Computed values

Within r²SCAN + spin-orbit coupling, γ-indium sesquiselenide is found to have a thermopower S (undoped, a direction, 900 K) of -762 μV/K.
Within HSE06 + spin-orbit coupling, Cd₄TeSe₃ [No. 160] is found to have a thermopower S (undoped, a direction, 600 K) of -198 μV/K, a thermopower S (undoped, a direction, 900 K) of -155 μV/K, a thermoelectric power of the undoped crystal parallel to the c axis at 600 K of -630 μV/K and a thermoelectric power of the undoped crystal parallel to the c axis at 900 K of -462 μV/K.
Within HSE06 + spin-orbit coupling, CuAu₂InO₆ [No. 15] is found to have a Seebeck coefficient α at 900 K without doping of -448 μV/K.
HT-TiPtGe was studied in r²SCAN + spin-orbit coupling (remark: The undoped crystal's own electrons and holes change the coefficient by 10 μV/K or more up to 10²⁰ per cm³ at 300 K, up to 10²¹ at 600 K and up to 10²¹ at 900 K, and the second set's often at heavier doping and lower temperature too. Those values hang on the overlap, and on giving electrons and holes the same relaxation time. HSE06 gives these bands no gap), where its thermoelectric power of the undoped crystal parallel to the c axis at room temperature equals 26 μV/K, its thermoelectric power of the undoped crystal parallel to the c axis at 600 K equals 6 μV/K and its thermoelectric power of the undoped crystal parallel to the c axis at 900 K equals -8 μV/K.
Within r²SCAN + spin-orbit coupling, MgZrN₂ [No. 141] (remark: The undoped crystal's own electrons and holes change the coefficient by 10 μV/K or more up to 10¹⁸ per cm³ at 900 K, and the second set's often at heavier doping and lower temperature too. Those values hang on the gap, and on giving electrons and holes the same relaxation time. r2SCAN usually makes a gap too narrow. HSE06 gives these bands a gap of 1.57 eV) is found to have a Seebeck coefficient α at 600 K without doping of -358 μV/K and a Seebeck coefficient α at 900 K without doping of -239 μV/K.
Within r²SCAN + spin-orbit coupling, disilver sulfide (Ag₂S) [No. 19] (remark: The undoped crystal's own electrons and holes change the coefficient by 10 μV/K or more up to 10²⁰ per cm³ at 300 K, up to 10²⁰ at 600 K and up to 10²⁰ at 900 K, and the second set's often at heavier doping and lower temperature too. Those values, of which some even have their sign reversed, hang on the overlap, and on giving electrons and holes the same relaxation time. r2SCAN can close a real gap. HSE06 gives these bands a gap of 0.11 eV) is found to have a thermoelectric power of the undoped crystal parallel to the c axis at room temperature of -61 μV/K, a thermoelectric power of the undoped crystal parallel to the c axis at 600 K of -51 μV/K and a thermoelectric power of the undoped crystal parallel to the c axis at 900 K of -45 μV/K.
Within r²SCAN + spin-orbit coupling, HgZn3S4 [Pmn21] is found to have a thermopower S (undoped, a direction, 900 K) of -651 μV/K, a b-axis Seebeck coefficient α_b (undoped, T = 900 K) of -646 μV/K and a thermoelectric power of the undoped crystal parallel to the c axis at 900 K of -758 μV/K.
Within HSE06 + spin-orbit coupling, α-titanium nitride bromide [No. 59] is found to have a thermopower S (undoped, a direction, 900 K) of 82 μV/K and a b-axis Seebeck coefficient α_b (undoped, T = 900 K) of 53 μV/K.
LiYSe2 [R-3m] was studied in r²SCAN + spin-orbit coupling, where its Seebeck coefficient α at 900 K without doping equals -377 μV/K.
Within HSE06 + spin-orbit coupling, CdZnSe2 [P3m1] is found to have a thermopower S (undoped, a direction, 900 K) of -644 μV/K and a thermoelectric power of the undoped crystal parallel to the c axis at 900 K of -829 μV/K.
NbPtGa [F-43m] was studied in HSE06 + spin-orbit coupling, where its Seebeck coefficient α at 600 K without doping equals -132 μV/K and its Seebeck coefficient α at 900 K without doping equals -68 μV/K.
antifluorite dicalcium stannide was studied in r²SCAN + spin-orbit coupling (remark: The undoped crystal's own electrons and holes change the coefficient by 10 μV/K or more up to 10¹⁸ per cm³ at 600 K and up to 10²⁰ at 900 K, and the second set's often at heavier doping and lower temperature too. Those values, of which some even have their sign reversed, hang on the gap, and on giving electrons and holes the same relaxation time. r2SCAN usually makes a gap too narrow. HSE06 gives these bands a gap of 0.93 eV), where its Seebeck coefficient α at 600 K without doping equals -531 μV/K and its Seebeck coefficient α at 900 K without doping equals -376 μV/K.
Within r²SCAN + spin-orbit coupling, CuSn₂As₃ [No. 9] (remark: The undoped crystal's own electrons and holes change the coefficient by 10 μV/K or more up to 10¹⁹ per cm³ at 300 K, up to 10²⁰ at 600 K and up to 10²⁰ at 900 K, and the second set's often at heavier doping and lower temperature too. Those values, of which some even have their sign reversed, hang on the overlap, and on giving electrons and holes the same relaxation time. r2SCAN can close a real gap) is found to have a zero-doping Seebeck coefficient at room temperature in the third most conductive principal direction of -64 μV/K, a zero-doping Seebeck coefficient at 600 K in the third most conductive principal direction of -97 μV/K and a zero-doping Seebeck coefficient at 900 K in the third most conductive principal direction of -87 μV/K.
Sr₂Sb₂O₂Se₃ [No. 12] was studied in r²SCAN + spin-orbit coupling (remark: The undoped crystal's own electrons and holes change the coefficient by 10 μV/K or more up to 10¹⁸ per cm³ at 900 K, and the second set's often at heavier doping and lower temperature too. Those values hang on the gap, and on giving electrons and holes the same relaxation time. r2SCAN usually makes a gap too narrow. HSE06 gives these bands a gap of 1.12 eV), where its Seebeck coefficient α at 600 K without doping equals -17 μV/K and its Seebeck coefficient α at 900 K without doping equals 22 μV/K.
Within HSE06 + spin-orbit coupling, PdPS [Pbcn] is found to have a Seebeck coefficient α at 900 K without doping of -433 μV/K.
Within r²SCAN + spin-orbit coupling, GaSbS₃ [No. 62] is found to have a Seebeck coefficient α at 900 K without doping of -395 μV/K.
SnSb₂Te₄ [No. 166] was studied in r²SCAN + spin-orbit coupling (remark: The undoped crystal's own electrons and holes change the coefficient by 10 μV/K or more up to 10¹⁸ per cm³ at 300 K, up to 10¹⁹ at 600 K and up to 10²⁰ at 900 K, and the second set's often at heavier doping and lower temperature too. Those values hang on the gap, and on giving electrons and holes the same relaxation time. r2SCAN usually makes a gap too narrow. HSE06 gives these bands a gap of 0.12 eV), where its Seebeck coefficient α at 600 K without doping equals 106 μV/K and its Seebeck coefficient α at 900 K without doping equals 86 μV/K.
Within r²SCAN + spin-orbit coupling, NH4AgMoS4 [I-4] (remark: The undoped crystal's own electrons and holes change the coefficient by 10 μV/K or more up to 10¹⁸ per cm³ at 900 K, and the second set's often at heavier doping and lower temperature too. Those values hang on the gap, and on giving electrons and holes the same relaxation time. r2SCAN usually makes a gap too narrow. HSE06 gives these bands a gap of 2.02 eV) is found to have a thermopower S (undoped, a direction, 900 K) of -480 μV/K and a thermoelectric power of the undoped crystal parallel to the c axis at 900 K of 610 μV/K.
Within r²SCAN + spin-orbit coupling, Ca₂SnTe₃ [No. 71] (remark: The undoped crystal's own electrons and holes change the coefficient by 10 μV/K or more up to 10¹⁸ per cm³ at 900 K, and the second set's often at heavier doping and lower temperature too. Those values hang on the gap, and on giving electrons and holes the same relaxation time. r2SCAN usually makes a gap too narrow. HSE06 gives these bands a gap of 1.51 eV) is found to have a thermopower S (undoped, a direction, 600 K) of -336 μV/K, a thermopower S (undoped, a direction, 900 K) of -99 μV/K, a b-axis Seebeck coefficient α_b (undoped, T = 600 K) of -424 μV/K, a b-axis Seebeck coefficient α_b (undoped, T = 900 K) of -298 μV/K, a thermoelectric power of the undoped crystal parallel to the c axis at 600 K of 649 μV/K and a thermoelectric power of the undoped crystal parallel to the c axis at 900 K of 400 μV/K.
Within HSE06 + spin-orbit coupling, NaBaBi [No. 189] is found to have a Seebeck coefficient α at room temperature without doping of -467 μV/K, a Seebeck coefficient α at 600 K without doping of -298 μV/K and a Seebeck coefficient α at 900 K without doping of -226 μV/K.
BaCaSn [No. 62] was studied in HSE06 + spin-orbit coupling, where its thermoelectric power of the undoped crystal parallel to the c axis at room temperature equals -945 μV/K, its thermoelectric power of the undoped crystal parallel to the c axis at 600 K equals -521 μV/K and its thermoelectric power of the undoped crystal parallel to the c axis at 900 K equals -374 μV/K.
Within r²SCAN + spin-orbit coupling, Ca₂N₂F [No. 15] (remark: The undoped crystal's own electrons and holes change the coefficient by 10 μV/K or more up to 10²¹ per cm³ at 300 K, up to 10²¹ at 600 K and up to 10²¹ at 900 K, and the second set's often at heavier doping and lower temperature too. Those values, of which some even have their sign reversed, hang on the overlap, and on giving electrons and holes the same relaxation time. r2SCAN can close a real gap. HSE06 gives these bands no gap) is found to have a Seebeck coefficient α at room temperature without doping of -1 μV/K, a Seebeck coefficient α at 600 K without doping of -2 μV/K and a Seebeck coefficient α at 900 K without doping of -3 μV/K.
Within r²SCAN + spin-orbit coupling, W₂NiB₂ [No. 71] (remark: The undoped crystal's own electrons and holes change the coefficient by 10 μV/K or more up to 10²¹ per cm³ at 300 K, up to 10²¹ at 600 K and up to 10²¹ at 900 K, and the second set's often at heavier doping and lower temperature too. Those values hang on the overlap, and on giving electrons and holes the same relaxation time. r2SCAN can close a real gap. HSE06 gives these bands no gap) is found to have a Seebeck coefficient α at room temperature without doping of 3 μV/K, a Seebeck coefficient α at 600 K without doping of 14 μV/K and a Seebeck coefficient α at 900 K without doping of 15 μV/K.
Within r²SCAN + spin-orbit coupling, Bi2GeSe4 [R3m] (remark: The undoped crystal's own electrons and holes change the coefficient by 10 μV/K or more up to 10¹⁹ per cm³ at 300 K, up to 10²⁰ at 600 K and up to 10²⁰ at 900 K, and the second set's often at heavier doping and lower temperature too. Those values, of which some even have their sign reversed, hang on the overlap, and on giving electrons and holes the same relaxation time. r2SCAN can close a real gap. HSE06 gives these bands a gap of 0.03 eV) is found to have a Seebeck coefficient α at room temperature without doping of 41 μV/K, a Seebeck coefficient α at 600 K without doping of 22 μV/K and a Seebeck coefficient α at 900 K without doping of -7 μV/K.
Within HSE06 + spin-orbit coupling, Cd₅TeSe₄ [No. 156] is found to have a thermopower S (undoped, a direction, 300 K) of -304 μV/K, a thermopower S (undoped, a direction, 600 K) of -195 μV/K and a thermopower S (undoped, a direction, 900 K) of -158 μV/K.
Ba2TeSe3 [Immm] was studied in HSE06 + spin-orbit coupling, where its thermoelectric power of the undoped crystal parallel to the c axis at room temperature equals 11 μV/K, its thermoelectric power of the undoped crystal parallel to the c axis at 600 K equals 23 μV/K and its thermoelectric power of the undoped crystal parallel to the c axis at 900 K equals 33 μV/K.
Ba₃Zr₂S₇ [No. 139] was studied in HSE06 + spin-orbit coupling, where its thermopower S (undoped, a direction, 600 K) equals -910 μV/K, its thermopower S (undoped, a direction, 900 K) equals -608 μV/K, its thermoelectric power of the undoped crystal parallel to the c axis at 600 K equals 1258 μV/K and its thermoelectric power of the undoped crystal parallel to the c axis at 900 K equals 921 μV/K.
Within HSE06 + spin-orbit coupling, Ag4SiO4 [P42/n] is found to have a Seebeck coefficient α at 900 K without doping of -355 μV/K.
Within r²SCAN + spin-orbit coupling, ThAu₂Si₂ [No. 139] (remark: The undoped crystal's own electrons and holes change the coefficient by 10 μV/K or more up to 10²¹ per cm³ at 300 K, up to 10²¹ at 600 K and up to 10²¹ at 900 K, and the second set's often at heavier doping and lower temperature too. Those values, of which some even have their sign reversed, hang on the overlap, and on giving electrons and holes the same relaxation time. r2SCAN can close a real gap) is found to have a Seebeck coefficient α at room temperature without doping of 4 μV/K, a Seebeck coefficient α at 600 K without doping of 4 μV/K and a Seebeck coefficient α at 900 K without doping of 3 μV/K.
TlSmSe₂ [No. 166] was studied in r²SCAN + spin-orbit coupling, where its Seebeck coefficient α at 900 K without doping equals 306 μV/K.
Within HSE06 + spin-orbit coupling, Cu₂HgSiTe₂S₂ [No. 5] is found to have a Seebeck coefficient along the maximum-conductivity direction at zero doping and T = 600 K of -117 μV/K, a Seebeck coefficient along the maximum-conductivity direction at zero doping and T = 900 K of -205 μV/K, a thermopower S at 600 K (undoped, direction of second-highest electrical conductivity) of -460 μV/K, a thermopower S at 900 K (undoped, direction of second-highest electrical conductivity) of -326 μV/K, a zero-doping Seebeck coefficient at 600 K in the third most conductive principal direction of -658 μV/K and a zero-doping Seebeck coefficient at 900 K in the third most conductive principal direction of -362 μV/K.
HfCu₂P₂ [No. 164] was studied in r²SCAN + spin-orbit coupling (remark: The undoped crystal's own electrons and holes change the coefficient by 10 μV/K or more up to 10²¹ per cm³ at 300 K, up to 10²¹ at 600 K and up to 10²¹ at 900 K, and the second set's often at heavier doping and lower temperature too. Those values, of which some even have their sign reversed, hang on the overlap, and on giving electrons and holes the same relaxation time. r2SCAN can close a real gap), where its Seebeck coefficient α at room temperature without doping equals -3 μV/K, its Seebeck coefficient α at 600 K without doping equals -4 μV/K and its Seebeck coefficient α at 900 K without doping equals -4 μV/K.